DFT results

r2SCAN+rVV10 run on Ruddlesden-Popper Ba3Zr2S7 (space group I4/mmm, No. 139) finished: frequency of the lowest-lying optical mode = 37 cm^-1, highest Γ-point phonon frequency including LO–TO splitting = 433 cm^-1
r2SCAN+rVV10 run on tantalum oxide trifluoride (space group Cmcm, No. 63) finished: frequency of the lowest-lying optical mode = 83 cm^-1, highest Γ-point phonon frequency including LO–TO splitting = 1054 cm^-1, summed width of the hyperbolic frequency windows = 687 cm^-1
r2SCAN+rVV10 run on TlAs4O6(N3) (space group P6/mmm, No. 191) finished: frequency of the lowest-lying optical mode = 31 cm^-1, highest Γ-point phonon frequency including LO–TO splitting = 2145 cm^-1, summed width of the hyperbolic frequency windows = 217 cm^-1, lowest IR-active phonon frequency = 48 cm^-1
r2SCAN+rVV10 run on orthorhombic lead dichloride finished: frequency of the lowest-lying optical mode = 26 cm^-1, highest Γ-point phonon frequency including LO–TO splitting = 226 cm^-1
r2SCAN+rVV10 run on PdOsAs2Se2 (space group P21, No. 4) finished: frequency of the lowest-lying optical mode = 106 cm^-1, highest Γ-point phonon frequency including LO–TO splitting = 295 cm^-1
r2SCAN+rVV10 run on 3R-WS2 (space group R3m) finished: frequency of the lowest-lying optical mode = 299 cm^-1, highest Γ-point phonon frequency including LO–TO splitting = 438 cm^-1
r2SCAN+rVV10 run on NaPb2SbTe4 (space group Cmmm) finished: frequency of the lowest-lying optical mode = 32 cm^-1, highest Γ-point phonon frequency including LO–TO splitting = 143 cm^-1
r2SCAN+rVV10 run on NaBe4P3 (space group P4/mmm, No. 123) finished: frequency of the lowest-lying optical mode = 77 cm^-1, highest Γ-point phonon frequency including LO–TO splitting = 632 cm^-1, frequency of Na vibrating in phase with its periodic images = 105 cm^-1